Computed values

Task: estimate the DFT (r2SCAN) result for RhPSe (Pbca, no. 61).
Answer: CBM effective mass 0.40 m_e

Task: estimate the PBEsol+U result for Cs₃TcO₄ (I-42m, no. 121).
Answer: CBM effective mass 1.01 m_e

Task: estimate the rVV10 result for C₄H₈Cl₂N₈Zn (P2₁/c, no. 14) (external pressure of 1.5 GPa).
Answer: CBM effective mass 2.45 m_e

Q: What does r²SCAN+U give for NdVO₃ (P-1, no. 2)?
A: The CBM effective mass is 13.00 m_e.

Q: What does DFT (PBEsol) give for H₄SnNI₃ (R3, no. 146)?
A: The CBM effective mass is 0.25 m_e.

Q: What does DFT (r2SCAN) give for bismuth tungstate (Aea2, no. 41) (+1% biaxial strain parallel to (100)) (remark: doubtful)?
A: The CBM effective mass is 1.43 m_e.

Q: What does r²SCAN+rVV10 give for K3NaSe4 (Immm)?
A: The CBM effective mass is 0.38 m_e.

Q: What does rev-vdW-DF2 give for ordered Sc₂Se₁.₅Te₁.₅ (R-3m, no. 166) (+0.75% biaxial strain parallel to (0001)) (remark: doubtful: the gap is so narrow that the bands may be inverted)?
A: The CBM effective mass is 0.56 m_e.